WFeCo4 [F-43m] by PET-OMat-S (machine-learned potential) -> volume 12 Å³/atom